Q: What does rVV10 give for H2SeCl (P1) (under an applied pressure of 8 GPa)?
A: The longest distance from Cl to its first shell of neighbours is 1.360 Å and the change in volume is -27.76 %.

Q: What does r²SCAN+rVV10 give for Mo2ReS3Se2Te (Cm)?
A: The density of states within about 0.4 eV of the Fermi level is 0.517 states/eV per atom.